Computed values

Within r2SCAN, monoclinic PuSrRb₂O₄ (P2/m) is found to have a mean electron mass of 4.10 m_e.

Within r2SCAN, CuHPO4 (R-3) (remark: without LO-TO splitting) is found to have a top optical phonon of 3341 cm-1.

HgB4O7 (Pmn21) (at 600 K) was studied in r2SCAN, where its frequency below which heat is carried (50%) equals 295 cm-1 and its frequency below which heat is carried (90%) equals 669 cm-1.

Within r2SCAN, rhombohedral Fe₈MnHf₃ (R3m) is found to have a resistivity times mean free path along worst axis of 27.7 ×10⁻¹⁶ Ω m² and a spin polarisation of current of 31 %.

Within r2SCAN, stannite HgCu₂SiTe₄ (I-42m) is found to have an elastic constant C33 of 70.93 GPa, an elastic constant C44 of 33.46 GPa, a Poisson's ratio (Hill average) of 0.304, a longitudinal speed of sound in a polycrystal of 3.656 km/s, a transverse speed of sound in a polycrystal of 1.940 km/s and an elastic Debye temperature of 212.5 K.

Within PBEsol, chalcopyrite AlAgSe₂ (temperature: 300, grain: 20) is found to have a lattice thermal conductivity along c at 300 K by the Boltzmann equation in PBEsol of 0.76 W/(m K).

Within r2SCAN, orthorhombic Cr₃Mo₁₃ (Amm2) is found to have a magnetisation of 0.011 T and a spin polarisation at Fermi level of 5 %.

Within HSE06, trigonal SnTl₂Sb₂S₆ (P-3) is found to have a computed least direct gap of 1.89 eV.